Simulation summary

With PBE, we obtain for rutile hafnium(IV) oxide a density of 9.06 g/cm³ and a cohesive energy of 7.65 eV/atom. Measurements on HfO2 (monoclinic, P21/c) find a cohesive energy of 7.81 eV per atom (atomization enthalpy at 298 K, thermochemical cycle). Measurements on HfO2 (phase not stated) find a density of 10.2 g/cm³. Calculations on LaSbSiO6 [P-31c] with HSE06 yield a computed least direct gap of 5.94 eV. Calculations on hexagonal diamond elemental silicon [P63/mmc] ((10-10) biaxial strain, ε = -1.5%) with r2SCAN yield an energy relative to the unstrained cell of 6.659 meV/atom and a mean in-plane stress, positive in tension of -3.610 GPa. Calculations on aluminium orthophosphate [P21] with HSE06 yield a computed least direct gap of 7.44 eV. Calculations on IrNbB [Pnma] with r2SCAN yield a density of 13.05 g/cm³, an energy above competing phases of 116 meV/atom, a cohesive energy of 7.23 eV/atom and a states at Fermi level of 0.52 per eV per atom. With r2SCAN+U, we obtain for CoSeO3·H2O [P21] a computed band gap of 3.6 eV. With r2SCAN, we obtain for LiI [P63mc] a static dielectric constant of 5. Measurements on LiI (Fm-3m) find a static permittivity of 16.904 (300 K). With PBE, we obtain for Be2PtNi2(001) surface [P4/nmm] (spin-unpolarized) a surface energy of 1.6 J/m².